When Ti5SiB2 in #140 is calculated with r2SCAN, the magnon bandwidth is 616 meV.